DFT results

| compound | symmetry | functional | result | experimental value |
|---|---|---|---|---|
| C10H12FeN6O2PdS4 | #2 | r²SCAN+rVV10 | convex hull distance ΔE_hull 281 meV per atom; atomisation energy per atom 4.59 eV per atom; density ρ 2.04 g cm⁻³ | - |
| RbTlAgI3 | P21/m | r²SCAN+rVV10 | convex hull distance ΔE_hull 48 meV per atom; atomisation energy per atom 2.66 eV per atom; density ρ 5.10 g cm⁻³; formation energy per atom including spin-orbit coupling -0.834 eV per atom | - |
| PuVO3 | P-1 | r²SCAN+U | convex hull distance ΔE_hull 0.0 meV per atom; density ρ 9.67 g cm⁻³; formation energy per atom including spin-orbit coupling -3.060 eV per atom | PuVO3 (perovskite, Pnma): density 9.465 g/cm³ (from unit-cell volume) |
| NaScS2 | #166 | r2SCAN meta-GGA | convex hull distance ΔE_hull 0.0 meV per atom; atomisation energy per atom 4.77 eV per atom; density ρ 2.73 g cm⁻³ | - |
| Na2Bi5AuO11 | #127 | r2SCAN meta-GGA | convex hull distance ΔE_hull 67 meV per atom; atomisation energy per atom 3.68 eV per atom; density ρ 8.32 g cm⁻³; formation energy per atom including spin-orbit coupling -1.025 eV per atom | - |
| Pu2SiO5 | #15 | r²SCAN+U | convex hull distance ΔE_hull 0.0 meV per atom; density ρ 8.25 g cm⁻³ | - |
| K6U5V2O23 | #14 | r2SCAN meta-GGA | convex hull distance ΔE_hull 0.0 meV per atom; atomisation energy per atom 5.95 eV per atom; density ρ 5.16 g cm⁻³; formation energy per atom including spin-orbit coupling -3.000 eV per atom | - |
| Rb3Tl3PtO8 | R-3m | r2SCAN meta-GGA | convex hull distance ΔE_hull 1 meV per atom; atomisation energy per atom 3.55 eV per atom; density ρ 7.68 g cm⁻³; formation energy per atom including spin-orbit coupling -1.075 eV per atom | - |
| La2GdAuO6 | P-1 | r2SCAN meta-GGA | convex hull distance ΔE_hull 20 meV per atom; atomisation energy per atom 6.13 eV per atom; density ρ 7.85 g cm⁻³; formation energy per atom including spin-orbit coupling -2.903 eV per atom | - |
| C7H16N2O | P21212 | r²SCAN+rVV10 | convex hull distance ΔE_hull 56 meV per atom; atomisation energy per atom 4.27 eV per atom; density ρ 1.17 g cm⁻³ | - |
| CsKNi(CN)4 | #15 | r2SCAN meta-GGA | convex hull distance ΔE_hull 63 meV per atom; atomisation energy per atom 5.28 eV per atom; density ρ 2.60 g cm⁻³ | - |
| NaLaSn2Se4 | #10 | r²SCAN+rVV10 | convex hull distance ΔE_hull 74 meV per atom; atomisation energy per atom 4.06 eV per atom; density ρ 5.38 g cm⁻³; formation energy per atom including spin-orbit coupling -1.165 eV per atom | - |